Simulation summary

r²SCAN+rVV10 with HSE06 band edges predicts that Er vacancy in CsErZnSe3 (space group Cmcm) (in the growth that favours it most) (remark: further charges may be stable) has a defect formation energy at mid-gap of 1.07 eV.
DFT (r2SCAN) predicts that VIr2Zn2 (space group #65) has a magnitude of CQ(Zn) of 3.75 MHz and a highest NQR transition frequency for Zn of 1.06 MHz.
r²SCAN+rVV10 predicts that BaHgSn2Br8 (space group #2) has a calculated band gap of 2.00 eV.
DFT (r2SCAN) gives Hf4PtPd (space group #123) (uniaxial strain ∥ [001]: +1.2%) a lowest optical phonon frequency at Γ (imaginary shown as negative) of 58.55 cm-1.
DFT (r2SCAN) predicts that NpO(PO4) (space group #62) has an energy above the convex hull of 35 meV atom⁻¹, an energy of cohesion of 5.99 eV atom⁻¹, a volumetric mass density of 5.59 g/cm3 and an energy of formation including the spin-orbit interaction of -2.874 eV atom⁻¹.
hybrid DFT (HSE06) gives a pair made of a F substitutional on O and a missing La atom (F_O–v_La) in A-type lanthana (remark: the host may rearrange around F_O–v_La(0); F_O–v_La can rearrange into a lower defect) a net spin moment at charge 0 of 0 μB.
optB88-vdW gives a neutral missing Cu atom (v_Cu) (site 3 of 5) in NiCu5 (space group #38) (36 atoms per supercell) a density of states N(E) averaged over approximately EF ± 0.4 eV of 0.506 states/eV per atom.
DFT (r2SCAN) gives ScGaAlN3 (space group #107) (under 7.5 GPa pressure) a cell volume per atom of 9.5 Å^3/atom.